Calculated properties

crystal, symmetry, system, method, formation energy [eV]
BaRhBiO6, P312, "neutral vacancy on the O sublattice, 27-atom supercell, referenced to the pure elements", DFT (PBEsol), 1.42
VW4CN4, P3m1, "neutral vacancy on the W sublattice (site 4 of 4), 40-atom supercell, referenced to the pure elements", DFT (PBEsol), -0.65
Sr4HfIr2TaO12, R-3, "neutral vacancy on the O sublattice, O-rich growth conditions", r2SCAN meta-GGA, 4.19